{"formula": "monoclinic Ba₄YRu₃O₁₂", "sg": "#8", "xc": "r²SCAN", "field gradient Vzz (Y) [×10²¹ V/m²]": -0.27, "field gradient's asymmetry (Y)": 0.90}
{"formula": "monoclinic Nb₆C₅O", "sg": "#12", "xc": "r²SCAN", "unscreened plasma energy of free electrons [eV]": 4.47, "least unscreened plasma energy over polarisations [eV]": 3.83, "lowest plasmon [eV]": 22.93, "plasmonic quality −ε1/ε2 at 633 nm": 0.50, "sunlight absorbed by an opaque piece [%]": 37, "daylight through a 10 nm film [%]": 29}
{"formula": "cubic TiTaNbW", "sg": "#216", "xc": "r²SCAN", "elastic constant (C11) [GPa]": 276, "elastic constant (C44) [GPa]": 44.4}
{"formula": "monoclinic Pb₃Se₂At₂", "sg": "#12", "xc": "HSE", "theoretical band gap [eV]": 1.5}
{"formula": "ScP on AlGaN2(0001)", "xc": "r2SCAN with HSE06 band edges", "remark": "this method failed its lab check", "electron barrier [eV]": 2.74, "hole barrier [eV]": 1.44}
{"formula": "P63/mmc V2AlC(0001) on Pnnm RuSb2(010)", "xc": "r2SCAN+rVV10", "shortest distance across [Å]": 2.46, "interface dipole [eV]": 0.21}
{"formula": "orthorhombic SrGdCuTe₂S", "sg": "#63", "xc": "r2SCAN+rVV10", "distance to the next valence band of its spin [eV]": 0.02}
{"formula": "C20H24N2O14Rb2", "sg": "P-1", "xc": "r2SCAN+rVV10", "hole mass (at 14° from the normal to the bc plane) [m_e]": 0.88, "hole mass (at 12° from b) [m_e]": 1.8}
{"formula": "Sr3WO6", "sg": "C2/m", "case": "holes", "xc": "r2SCAN with spin–orbit coupling", "highest power factor over relaxation time (300 K) [×10¹⁰ W/(m K² s)]": 13, "highest power factor over relaxation time (600 K) [×10¹⁰ W/(m K² s)]": 24, "highest power factor over relaxation time (900 K) [×10¹⁰ W/(m K² s)]": 27}
{"formula": "monoclinic Bi₂CoO₅", "sg": "#15", "xc": "r2SCAN+U shifted to the HSE06 gap", "refractive index at 589 nm (at 28° from c)": 2.00, "refractive index at 589 nm (at 61° from a)": 2.57, "refractive index at 589 nm (along b)": 2.61}
{"formula": "tetragonal TiCuSiP", "sg": "#129", "xc": "r²SCAN", "absorption of a small sphere in water (400 to 700 nm) [μm²/μm³]": 12, "absorption of a small sphere in water (700 to 1350 nm) [μm²/μm³]": 4.4}
{"formula": "1L-CdPSe₃/1L-GeI₂", "xc": "HSE06 with r2SCAN's spin-orbit shift", "theoretical lower sheet's gap [eV]": 2.66, "theoretical upper sheet's gap [eV]": 2.37}
{"formula": "tetragonal ZnMnSnO₄", "sg": "#91", "xc": "r²SCAN", "mean spins with what they induce (Mn) [μB]": 4.96}
{"formula": "monoclinic HfZr₂Ni₂Pd₂As₄", "sg": "#6", "xc": "r²SCAN", "elastic constant (C11) [GPa]": 195, "elastic constant (C12) [GPa]": 99.1, "elastic constant (C13) [GPa]": 92.8, "elastic constant (C22) [GPa]": 218, "elastic constant (C23) [GPa]": 110, "elastic constant (C33) [GPa]": 241}
{"formula": "tetragonal SrCaAu", "sg": "#107", "xc": "r²SCAN", "field gradient Vzz (Sr) [×10²¹ V/m²]": -1.01, "field gradient's asymmetry (Sr)": 0.00, "quadrupole coupling size (Sr) [MHz]": 7.42, "highest NQR line (Sr) [MHz]": 1.24, "field gradient Vzz (Ca) [×10²¹ V/m²]": 1.03, "field gradient's asymmetry (Ca)": 0.00}
{"formula": "tetragonal ScBN₂", "sg": "#122", "xc": "HSE", "theoretical band gap [eV]": 2.3}